Simulation summary

CuScSnTeSe2 (Cmcm) | r2SCAN shifted to the HSE06 gap | refractive index at 589 nm (along a) 5.00 | refractive index at 589 nm (along b) 4.76 | refractive index at 589 nm (along c) 4.56